r2SCAN run on EuGa2Si2O8 (P-3, no. 147) finished: energy above the convex hull = 1 meV atom⁻¹, E_coh = 5.81 eV per atom, density of states at the Fermi level = 0.08 per eV per atom, bare electronic specific heat coefficient γ = 2.6 mJ/(mol K²), ρ_calc = 4.28 g/cc
r2SCAN run on La3MgPt8 (R3m) finished: energy above the convex hull = 28 meV atom⁻¹, E_coh = 5.98 eV per atom, density of states at the Fermi level = 0.43 per eV per atom, bare electronic specific heat coefficient γ = 12.1 mJ/(mol K²), ρ_calc = 14.31 g/cc, E_form (SOC) = -1.046 eV per atom
r2SCAN run on Pd12Zn3As (P4/mmm, no. 123) finished: energy above the convex hull = 80 meV atom⁻¹, E_coh = 3.82 eV per atom, density of states at the Fermi level = 0.88 per eV per atom, bare electronic specific heat coefficient γ = 33.3 mJ/(mol K²), ρ_calc = 10.96 g/cc
r2SCAN run on Y3Pd8Au (R3m) finished: energy above the convex hull = 137 meV atom⁻¹, E_coh = 4.81 eV per atom, density of states at the Fermi level = 0.49 per eV per atom, bare electronic specific heat coefficient γ = 13.8 mJ/(mol K²), ρ_calc = 10.02 g/cc, E_form (SOC) = -0.758 eV per atom
r2SCAN run on C15 ZrMo2 (Fd-3m, no. 227) finished: energy above the convex hull = 0.0 meV atom⁻¹, E_coh = 5.78 eV per atom, density of states at the Fermi level = 0.50 per eV per atom, bare electronic specific heat coefficient γ = 3.54 mJ/(mol K²), ρ_calc = 8.58 g/cc [experiment: density = 8605 kg/m³ (C15 Laves, polycrystal, theoretical density from lattice constant, XRD)]
r2SCAN run on PtSn2 (P2_1/c, no. 14) finished: energy above the convex hull = 14 meV atom⁻¹, E_coh = 4.49 eV per atom, density of states at the Fermi level = 0.43 per eV per atom, bare electronic specific heat coefficient γ = 3.06 mJ/(mol K²), ρ_calc = 10.31 g/cc, E_form (SOC) = -0.404 eV per atom
r2SCAN run on Y2NiB10 (Pbam, no. 55) finished: energy above the convex hull = 0.0 meV atom⁻¹, E_coh = 6.33 eV per atom, density of states at the Fermi level = 0.16 per eV per atom, bare electronic specific heat coefficient γ = 4.8 mJ/(mol K²), ρ_calc = 4.52 g/cc
r2SCAN run on ScTaCoRu (P4mm, no. 99) finished: energy above the convex hull = 21 meV atom⁻¹, E_coh = 6.21 eV per atom, density of states at the Fermi level = 0.50 per eV per atom, bare electronic specific heat coefficient γ = 4.68 mJ/(mol K²), ρ_calc = 10.25 g/cc, E_form (SOC) = -0.461 eV per atom
r2SCAN+rVV10 run on Th2IrCl2 (C2/m, no. 12) finished: energy above the convex hull = 0.0 meV atom⁻¹, E_coh = 6.34 eV per atom, density of states at the Fermi level = 0.66 per eV per atom, bare electronic specific heat coefficient γ = 7.85 mJ/(mol K²), ρ_calc = 8.57 g/cc, E_form (SOC) = -1.741 eV per atom
r2SCAN run on La2NiRu (P2_1/m, no. 11) finished: energy above the convex hull = 44 meV atom⁻¹, E_coh = 4.95 eV per atom, density of states at the Fermi level = 0.38 per eV per atom, bare electronic specific heat coefficient γ = 3.64 mJ/(mol K²), ρ_calc = 7.85 g/cc
r2SCAN run on Ca2FePtO6 (P2_1/c, no. 14) finished: energy above the convex hull = 47 meV atom⁻¹, E_coh = 5.14 eV per atom, density of states at the Fermi level = 0.41 per eV per atom, bare electronic specific heat coefficient γ = 9.6 mJ/(mol K²), ρ_calc = 6.34 g/cc, E_form (SOC) = -2.001 eV per atom
r2SCAN run on VMnRh2 (P4/mmm, no. 123) finished: energy above the convex hull = 60 meV atom⁻¹, E_coh = 5.10 eV per atom, density of states at the Fermi level = 1.09 per eV per atom, bare electronic specific heat coefficient γ = 10.32 mJ/(mol K²), ρ_calc = 9.49 g/cc
r2SCAN run on Zr4CuAg (P4/mmm, no. 123) finished: energy above the convex hull = 0.0 meV atom⁻¹, E_coh = 5.03 eV per atom, density of states at the Fermi level = 0.55 per eV per atom, bare electronic specific heat coefficient γ = 7.80 mJ/(mol K²), ρ_calc = 7.31 g/cc
r2SCAN run on CaTaIr (P4/nmm, no. 129) finished: energy above the convex hull = 13 meV atom⁻¹, E_coh = 6.22 eV per atom, density of states at the Fermi level = 0.60 per eV per atom, bare electronic specific heat coefficient γ = 4.26 mJ/(mol K²), ρ_calc = 9.75 g/cc, E_form (SOC) = -0.505 eV per atom
r2SCAN run on Ce3Sn7 (Cmmm, no. 65) finished: energy above the convex hull = 0.0 meV atom⁻¹, E_coh = 4.10 eV per atom, density of states at the Fermi level = 0.58 per eV per atom, bare electronic specific heat coefficient γ = 13.7 mJ/(mol K²), ρ_calc = 7.56 g/cc [experiment: Sommerfeld coefficient = 309 mJ/(mol K²) (Ce3Sn7 type, low-temperature value, magnetically ordered state)]
r2SCAN run on SrPtCuSb2 (P4/nmm, no. 129) finished: energy above the convex hull = 36 meV atom⁻¹, E_coh = 3.99 eV per atom, density of states at the Fermi level = 0.28 per eV per atom, bare electronic specific heat coefficient γ = 3.25 mJ/(mol K²), ρ_calc = 8.50 g/cc, E_form (SOC) = -0.687 eV per atom
r2SCAN run on Ba3Rh2In (P2_1/c, no. 14) finished: energy above the convex hull = 38 meV atom⁻¹, E_coh = 3.57 eV per atom, density of states at the Fermi level = 0.47 per eV per atom, bare electronic specific heat coefficient γ = 6.60 mJ/(mol K²), ρ_calc = 6.11 g/cc
r2SCAN run on Zr2Fe5AlB2 (Pbam, no. 55) finished: energy above the convex hull = 180 meV atom⁻¹, E_coh = 5.34 eV per atom, density of states at the Fermi level = 0.50 per eV per atom, bare electronic specific heat coefficient γ = 11.8 mJ/(mol K²), ρ_calc = 7.02 g/cc
r2SCAN run on Y4Pd12Si (Im-3m) finished: energy above the convex hull = 0.0 meV atom⁻¹, E_coh = 5.08 eV per atom, density of states at the Fermi level = 0.17 per eV per atom, bare electronic specific heat coefficient γ = 6.6 mJ/(mol K²), ρ_calc = 9.44 g/cc
r2SCAN+rVV10 run on Ti2NbTe6 (C2/m, no. 12) finished: energy above the convex hull = 27 meV atom⁻¹, E_coh = 4.22 eV per atom, density of states at the Fermi level = 0.42 per eV per atom, bare electronic specific heat coefficient γ = 8.91 mJ/(mol K²), ρ_calc = 6.28 g/cc, E_form (SOC) = -0.704 eV per atom
r2SCAN+rVV10 run on CaFeP (P4/nmm, no. 129) finished: energy above the convex hull = 94 meV atom⁻¹, E_coh = 4.35 eV per atom, density of states at the Fermi level = 0.11 per eV per atom, bare electronic specific heat coefficient γ = 0.81 mJ/(mol K²), ρ_calc = 3.99 g/cc
r2SCAN run on Hf4AlC2S (P-6m2, no. 187) finished: energy above the convex hull = 11 meV atom⁻¹, E_coh = 7.03 eV per atom, density of states at the Fermi level = 0.19 per eV per atom, bare electronic specific heat coefficient γ = 3.68 mJ/(mol K²), ρ_calc = 10.53 g/cc, E_form (SOC) = -1.130 eV per atom
r2SCAN run on SmRhZn (Pnma, no. 62) finished: energy above the convex hull = 0.0 meV atom⁻¹, density of states at the Fermi level = 0.46 per eV per atom, bare electronic specific heat coefficient γ = 3.27 mJ/(mol K²), ρ_calc = 9.14 g/cc
r2SCAN run on NbRhP (P-62m, no. 189) finished: energy above the convex hull = 26 meV atom⁻¹, E_coh = 6.03 eV per atom, density of states at the Fermi level = 0.47 per eV per atom, bare electronic specific heat coefficient γ = 3.30 mJ/(mol K²), ρ_calc = 8.79 g/cc
r2SCAN run on La2Ni9Al16 (Immm, no. 71) finished: energy above the convex hull = 33 meV atom⁻¹, E_coh = 4.58 eV per atom, density of states at the Fermi level = 0.31 per eV per atom, bare electronic specific heat coefficient γ = 19.7 mJ/(mol K²), ρ_calc = 5.12 g/cc
r2SCAN run on CrCoIr2 (Cmcm) finished: energy above the convex hull = 49 meV atom⁻¹, E_coh = 5.75 eV per atom, density of states at the Fermi level = 0.63 per eV per atom, bare electronic specific heat coefficient γ = 5.96 mJ/(mol K²), ρ_calc = 15.7 g/cc, E_form (SOC) = -0.140 eV per atom
r2SCAN run on YV6Sn4 (R-3m, no. 166) finished: energy above the convex hull = 35 meV atom⁻¹, E_coh = 4.37 eV per atom, density of states at the Fermi level = 0.42 per eV per atom, bare electronic specific heat coefficient γ = 10.8 mJ/(mol K²), ρ_calc = 7.28 g/cc, E_form (SOC) = -0.260 eV per atom
r2SCAN run on Au2AlSn (R-3m, no. 166) finished: energy above the convex hull = 106 meV atom⁻¹, E_coh = 3.59 eV per atom, density of states at the Fermi level = 0.32 per eV per atom, bare electronic specific heat coefficient γ = 3.08 mJ/(mol K²), ρ_calc = 11.44 g/cc, E_form (SOC) = -0.164 eV per atom
r2SCAN+rVV10 run on Ba6AlSb2 (P-62m) finished: energy above the convex hull = 28 meV atom⁻¹, E_coh = 3.30 eV per atom, density of states at the Fermi level = 0.58 per eV per atom, bare electronic specific heat coefficient γ = 12.33 mJ/(mol K²), ρ_calc = 4.76 g/cc, E_form (SOC) = -0.782 eV per atom
r2SCAN run on ZrCoZn3 (P2_1/m, no. 11) finished: energy above the convex hull = 88 meV atom⁻¹, E_coh = 3.14 eV per atom, density of states at the Fermi level = 0.49 per eV per atom, bare electronic specific heat coefficient γ = 5.75 mJ/(mol K²), ρ_calc = 7.58 g/cc
r2SCAN run on Ti12Al3Sb (Pmmm, no. 47) finished: energy above the convex hull = 49 meV atom⁻¹, E_coh = 4.63 eV per atom, density of states at the Fermi level = 0.95 per eV per atom, bare electronic specific heat coefficient γ = 35.7 mJ/(mol K²), ρ_calc = 4.65 g/cc, E_form (SOC) = -0.283 eV per atom
r2SCAN run on Sc2Mn5B4 (Fmmm, no. 69) finished: energy above the convex hull = 169 meV atom⁻¹, E_coh = 4.77 eV per atom, density of states at the Fermi level = 0.40 per eV per atom, bare electronic specific heat coefficient γ = 10.3 mJ/(mol K²), ρ_calc = 5.37 g/cc